| Crystal | Space group | Functional | Result |
|---|---|---|---|
| FeRe4Hf9 | P63/mmc, No. 194 | r²SCAN | electric field gradient (EFG) Vzz at iron nuclei 9.81 ×10²¹ V/m²; quadrupole asymmetry parameter for iron 0.00 |
| Mo3RuBe8 | P3m1 | r²SCAN | electric field gradient (EFG) Vzz at ruthenium nuclei -1.44 ×10²¹ V/m²; quadrupole asymmetry parameter for ruthenium 0.00; absolute value of the nuclear quadrupole coupling constant of ruthenium 16.0 MHz; highest NQR transition frequency for Ru 4.81 MHz |
| PtPdRhRu | P4mm, No. 99 | r²SCAN | electric field gradient (EFG) Vzz at palladium nuclei 1.62 ×10²¹ V/m²; quadrupole asymmetry parameter for palladium 0.00; absolute value of the nuclear quadrupole coupling constant of palladium 25.8 MHz; highest NQR transition frequency for Pd 7.75 MHz |
| Y3K4SbSe8 | R-3m, No. 166 | r2SCAN+rVV10 | electric field gradient (EFG) Vzz at yttrium nuclei 1.40 ×10²¹ V/m²; quadrupole asymmetry parameter for yttrium 0.25; electric field gradient (EFG) Vzz at antimony nuclei -2.53 ×10²¹ V/m²; quadrupole asymmetry parameter for antimony 0.00; absolute value of the nuclear quadrupole coupling constant of antimony 33.2 MHz; highest NQR transition frequency for Sb 9.96 MHz |